First-principles data

r2SCAN gives orthorhombic Ag2GeSe2S (No. 36) a G-modulus of 13 GPa and an E-modulus of 37 GPa.

r2SCAN gives orthorhombic sodium ozonide (No. 44) a G-modulus of 12 GPa and an E-modulus of 32 GPa.

r2SCAN gives tetragonal YAl3S6 (No. 130) a G-modulus of 23 GPa and an E-modulus of 56 GPa.

r²SCAN+U gives triclinic Sr3LaTi2O8 (No. 1) a G-modulus of 54.2 GPa, an E-modulus of 143 GPa, a Poisson ratio (ν) of 0.32, a mass density of 5.36 g/cm³, a bulk modulus B of 129 GPa and a universal elastic anisotropy index of 0.86.

r2SCAN predicts that tetragonal ScIrIn5 (No. 123) has a G-modulus of 33.6 GPa, an E-modulus of 89.3 GPa, a Poisson ratio (ν) of 0.33, a mass density of 8.78 g/cm³, a bulk modulus B of 86.8 GPa and a universal elastic anisotropy index of 0.23.

r²SCAN+U predicts that Ca2FeNb2O8 (C2/c) has a G-modulus of 41.5 GPa, an E-modulus of 111 GPa, a Poisson ratio (ν) of 0.33, a mass density of 4.63 g/cm³, a bulk modulus B of 104 GPa and a universal elastic anisotropy index of 1.1.

r²SCAN+U predicts that monoclinic Sr2ScMoO6 (No. 12) has a G-modulus of 55.1 GPa, an E-modulus of 148 GPa, a Poisson ratio (ν) of 0.35, a mass density of 5.30 g/cm³, a bulk modulus B of 161 GPa and a universal elastic anisotropy index of 3.1.

r2SCAN gives Ni3Si4 (C2/m) a G-modulus of 82.1 GPa, an E-modulus of 213 GPa, a Poisson ratio (ν) of 0.30, a mass density of 5.48 g/cm³, a bulk modulus B of 171 GPa and a universal elastic anisotropy index of 0.36.

r²SCAN+rVV10 predicts that hexagonal Ca5Sb3 (No. 193) has a G-modulus of 29 GPa and an E-modulus of 70 GPa.

r2SCAN gives tetragonal Zn2In2Bi (No. 127) a G-modulus of 9.4 GPa, an E-modulus of 26.5 GPa, a Poisson ratio (ν) of 0.41, a mass density of 8.11 g/cm³, a bulk modulus B of 48.3 GPa and a universal elastic anisotropy index of 1.9.

r2SCAN predicts that ZrGe2 (Cmcm) has a G-modulus of 78.7 GPa, an E-modulus of 193 GPa, a Poisson ratio (ν) of 0.23, a mass density of 7.17 g/cm³, a bulk modulus B of 116 GPa and a universal elastic anisotropy index of 0.20.

r2SCAN predicts that rhombohedral Fe3ZnC (No. 166) has a G-modulus of 92.8 GPa, an E-modulus of 234 GPa, a Poisson ratio (ν) of 0.26, a mass density of 7.18 g/cm³, a bulk modulus B of 160 GPa and a universal elastic anisotropy index of 0.34.

r2SCAN gives PdCu2Ag (P4/mmm) a G-modulus of 45.0 GPa, an E-modulus of 123 GPa, a Poisson ratio (ν) of 0.36, a mass density of 10.3 g/cm³, a bulk modulus B of 149 GPa and a universal elastic anisotropy index of 3.2.

r2SCAN gives Ca4AgAuN2 (Amm2) a G-modulus of 35.0 GPa, an E-modulus of 87.9 GPa, a Poisson ratio (ν) of 0.26, a mass density of 5.15 g/cm³, a bulk modulus B of 60.2 GPa and a universal elastic anisotropy index of 0.12.

r²SCAN+rVV10 predicts that orthorhombic Li2Tl2GeTe4 (No. 42) has a G-modulus of 13 GPa and an E-modulus of 33 GPa.

r2SCAN predicts that hexagonal divanadium phosphide (No. 189) has a G-modulus of 108 GPa, an E-modulus of 279 GPa, a Poisson ratio (ν) of 0.29, a mass density of 5.90 g/cm³, a bulk modulus B of 220 GPa and a universal elastic anisotropy index of 0.11.